Simulation summary

crystal, space group, system, functional, result, experiment
cubic K2LiAlF6, Fm-3m, -, DFT-r2SCAN, mass per unit volume 3.15 g cm⁻³; cohesive energy of the solid 4.71 eV per atom, "K2LiAlF6 (high-temperature form, P3m1): density = 2.998 g/cm³ (single crystal, X-ray density, X-ray diffraction)"
BeCO3, #176, -, r²SCAN+rVV10, mass per unit volume 2.27 g cm⁻³; decomposition energy (negative if stable) 143 meV per atom; cohesive energy of the solid 5.98 eV per atom, -
CdLuF5, #194, -, DFT-PBE, mass per unit volume 6.68 g cm⁻³; decomposition energy (negative if stable) 101 meV per atom; cohesive energy of the solid 4.66 eV per atom, -
LiSr2CuN2, Pmmm, -, r²SCAN+rVV10, mass per unit volume 4.32 g cm⁻³; decomposition energy (negative if stable) 40 meV per atom; cohesive energy of the solid 3.81 eV per atom, -
Pt2YSi, #62, -, DFT-r2SCAN, mass per unit volume 12.07 g cm⁻³; decomposition energy (negative if stable) -3 meV per atom; cohesive energy of the solid 6.28 eV per atom; electronic DOS g(EF) 0.37 per eV per atom, -
Mn2NH3S2, #11, -, r²SCAN+rVV10, mass per unit volume 2.82 g cm⁻³; decomposition energy (negative if stable) 15 meV per atom; cohesive energy of the solid 3.83 eV per atom, -
Zn4RbP3, #123, -, r²SCAN+rVV10, mass per unit volume 4.52 g cm⁻³; decomposition energy (negative if stable) -13 meV per atom; cohesive energy of the solid 2.67 eV per atom, -
Cs2ZnCl4, P21/m, -, r²SCAN+rVV10, mass per unit volume 3.48 g cm⁻³; decomposition energy (negative if stable) 11 meV per atom; cohesive energy of the solid 3.24 eV per atom, Cs2ZnCl4 (Pnma): density = 3.329 g/cm³ (pycnometry)
AuCoSe2Br4, #15, -, r²SCAN+rVV10, mass per unit volume 5.87 g cm⁻³; decomposition energy (negative if stable) 57 meV per atom; cohesive energy of the solid 2.79 eV per atom, -
Hf5Ge3, #193, -, DFT-r2SCAN, mass per unit volume 12.15 g cm⁻³; decomposition energy (negative if stable) 8 meV per atom; cohesive energy of the solid 6.17 eV per atom; electronic DOS g(EF) 0.37 per eV per atom, -
TiVNi2Si2, P21/m, no spin, DFT-r2SCAN, mass per unit volume 6.06 g cm⁻³; cohesive energy of the solid 5.40 eV per atom; electronic DOS g(EF) 0.723 per eV per atom, -
Ba3Tb8C4Cl14, P-3, -, r²SCAN+rVV10, mass per unit volume 5.02 g cm⁻³, -
RuRbF6, #148, -, r²SCAN+rVV10, mass per unit volume 4.19 g cm⁻³; decomposition energy (negative if stable) -167 meV per atom; cohesive energy of the solid 4.02 eV per atom, -
Na2Se, #142, -, r²SCAN+rVV10, mass per unit volume 2.84 g cm⁻³; decomposition energy (negative if stable) 72 meV per atom; cohesive energy of the solid 2.84 eV per atom, "Na2Se (Fm-3m): density = 2.625 g/cm³ (283 K), cohesive energy = 2.72 eV per atom (heats of formation)"
V2DyCaO6, #1, -, r²SCAN+U, mass per unit volume 6.06 g cm⁻³; decomposition energy (negative if stable) -6 meV per atom, -
NiCeSi, #109, -, DFT-r2SCAN, mass per unit volume 6.65 g cm⁻³; decomposition energy (negative if stable) 3 meV per atom; cohesive energy of the solid 5.17 eV per atom; electronic DOS g(EF) 1.29 per eV per atom, -
Co2Ag3F7, #8, -, r²SCAN+U, mass per unit volume 6.13 g cm⁻³; decomposition energy (negative if stable) 18 meV per atom, -
TaCaN2, #166, -, DFT-r2SCAN, mass per unit volume 8.61 g cm⁻³; decomposition energy (negative if stable) 16 meV per atom; cohesive energy of the solid 6.34 eV per atom; electronic DOS g(EF) 0.31 per eV per atom, -
smithsonite (ZnCO3), -, -, DFT-PBEsol, mass per unit volume 4.455 g cm⁻³; average nearest-neighbor distance 1.456 Å; lattice constant a 4.665 Å; unit-cell parameter c 14.88 Å; mean distance d_avg of the 6 nearest atoms from the Zn site 2.105 Å, "density = 4.4 g/cm³ (smithsonite), a = 4.66, c = 14.99 Å (smithsonite)"
TaTc2Sb, Fm-3m, -, DFT-r2SCAN, mass per unit volume 12.82 g cm⁻³; cohesive energy of the solid 6.03 eV per atom; electronic DOS g(EF) 0.09 per eV per atom, -
HgKAs, #194, -, r²SCAN+rVV10, mass per unit volume 6.01 g cm⁻³; decomposition energy (negative if stable) -40 meV per atom; cohesive energy of the solid 2.03 eV per atom; electronic DOS g(EF) 0.03 per eV per atom, -
CoScSi, #62, -, DFT-r2SCAN, mass per unit volume 5.07 g cm⁻³; decomposition energy (negative if stable) -57 meV per atom; cohesive energy of the solid 5.26 eV per atom; electronic DOS g(EF) 0.42 per eV per atom, -
YLi2Si2, #139, -, DFT-PBE, mass per unit volume 2.94 g cm⁻³; decomposition energy (negative if stable) 22 meV per atom; cohesive energy of the solid 3.80 eV per atom; electronic DOS g(EF) 0.26 per eV per atom, -
TlLi3Si, #160, -, DFT-r2SCAN, mass per unit volume 4.93 g cm⁻³; decomposition energy (negative if stable) 94 meV per atom; cohesive energy of the solid 2.46 eV per atom; electronic DOS g(EF) 0.06 per eV per atom, -
Ta2MgBaO6, #146, -, DFT-PBEsol, mass per unit volume 8.18 g cm⁻³; electronic DOS g(EF) 0.44 per eV per atom, -
Cd4HgO5, #87, -, DFT-r2SCAN, mass per unit volume 9.12 g cm⁻³; decomposition energy (negative if stable) 45 meV per atom; cohesive energy of the solid 2.94 eV per atom; electronic DOS g(EF) 0.069 per eV per atom, -
double perovskite TaYSr2O6, -, -, DFT-PBEsol, mass per unit volume 6.48 g cm⁻³, -
GaCuPd2, #225, -, DFT-r2SCAN, mass per unit volume 10.49 g cm⁻³; cohesive energy of the solid 4.21 eV per atom; electronic DOS g(EF) 0.40 per eV per atom, -
AlTaScC, #186, -, DFT-PBE, mass per unit volume 7.01 g cm⁻³; decomposition energy (negative if stable) 12 meV per atom; cohesive energy of the solid 6.46 eV per atom; electronic DOS g(EF) 0.29 per eV per atom, -
Mn4O5, I4/m, -, DFT-r2SCAN, mass per unit volume 4.60 g cm⁻³; decomposition energy (negative if stable) 87 meV per atom; cohesive energy of the solid 4.97 eV per atom; electronic DOS g(EF) 0.38 per eV per atom, -
Mn2Li3GeP, #99, -, DFT-PBE, mass per unit volume 3.78 g cm⁻³; decomposition energy (negative if stable) 90 meV per atom; cohesive energy of the solid 3.20 eV per atom; electronic DOS g(EF) 0.15 per eV per atom, -
TaAgCs2Te4, #70, -, DFT-PBE, mass per unit volume 5.09 g cm⁻³; decomposition energy (negative if stable) -43 meV per atom; cohesive energy of the solid 3.40 eV per atom, -